## cubic Co$_4$TiSc in F-43m
r²SCAN results
μ_0M_s: 0.58 T
spin polarization at the Fermi level: -20 %